Simulation summary

Compound	Space group	System	experiment	Theory	Electronic specific heat coefficient C$_{el}$/T [mJ/(mol K²)]
NiIr2Se4	C2/m	-1.6% uniaxial strain along [001]	-	PBEsol+DMFT	18.207
tetragonal Sr$_{2}$RhGaN	#123	-	-	PBEsol+DMFT	8.075
trigonal Ru$_{2}$IrO$_{6}$	#164	-	-	PBEsol+DMFT	9.639
tetragonal TaVC$_{2}$	#123	-	-	PBEsol+DMFT	5.876
NiRu8	I4/mmm	-	-	PBEsol+DMFT	26.721
tetragonal Ca$_{2}$La$_{2}$Ru	#123	-	-	PBEsol+DMFT	10.320
cubic Ta$_{7}$Pd	#200	-	-	PBEsol+DMFT	27.968
cubic Ca$_{2}$NiSbO$_{6}$	#225	-	-	PBEsol+DMFT	9.12
rhombohedral La$_{2}$CoSn	#160	-1.6% biaxial strain in the (11-20) plane	-	PBEsol+DMFT	14.792
rhombohedral Sc$_{4}$RuCu$_{2}$Ga	#166	-	-	PBEsol+DMFT	11.984
tetragonal VRuCoCd	#99	-	-	PBEsol+DMFT	7.176
alpha-Sr$_{2}$VO$_{4}$	#139	+3% biaxial strain in the (001) plane, other dimensions held	-	PBEsol+DMFT	40.215
hexagonal CaCo$_{5}$	#191	-	-	PBEsol+DMFT	118.14
tetragonal BaV$_{5}$O$_{8}$	#83	-	-	PBEsol+DMFT	19.54
tetragonal SrTiNiAs$_{2}$	#119	-	-	PBEsol+DMFT	1.185
monoclinic MoZrVTe$_{6}$	#8	-	-	PBEsol+DMFT	15.525
trigonal PdAuAgSn$_{2}$	#156	on the lattice of PdAuCuSn2	-	PBEsol+DMFT	3.295
tetragonal Co$_{6}$LiZnGa$_{4}$	#139	-0.5% biaxial strain in the (100) plane	-	PBEsol+DMFT	20.09
TiIr	Pm-3m	at 12 GPa	-	PBEsol+DMFT	9.008
rhombohedral Ni$_{3}$Cu	#166	(11$\bar{2}$0) facet, 4.9 Å film	-	PBEsol+DMFT	126.76
tetragonal FeCoSn$_{4}$	#97	-	-	PBEsol+DMFT	53.304
trigonal BaSr$_{2}$RuSb$_{2}$O$_{6}$	#156	+2% biaxial strain in the (0001) plane	-	PBEsol+DMFT	8.38
orthorhombic NiAuIn	#74	-	-	PBEsol+DMFT	3.597
monoclinic Mn$_{5}$Si$_{2}$	#12	-	-	PBEsol+DMFT	96.18
monoclinic NiCuS$_{4}$	#15	two-dimensional crystal, 1 layer	-	PBEsol+DMFT	13.050
tetragonal ScTi$_{4}$Al$_{5}$	#123	-	-	PBEsol+DMFT	27.18
tetragonal BaLuCuNiO$_{5}$	#99	-	-	PBEsol+DMFT	32.967
cubic TiFeCoGe	#216	on the lattice of CrFeCoGe	-	PBEsol+DMFT	23.988
L21 HfNi$_{2}$Sn	-	-	Sommerfeld coefficient = 6.36 mJ/(mol K²) (Heusler)	PBEsol+DMFT	5.040
monoclinic NiPS	#14	(010) facet, 8.2 Å film	-	PBEsol+DMFT	3.852
monoclinic Hf$_{2}$Ni$_{2}$Zn$_{3}$	#12	(100) facet, 4.1 Å film	-	PBEsol+DMFT	16.226
La3RuZn2	P4/mmm	-	-	PBEsol+DMFT	17.310